Compound	Symmetry	Method	Volume [Å³ per atom]
Sc3TaO7	C2/m	r²SCAN	13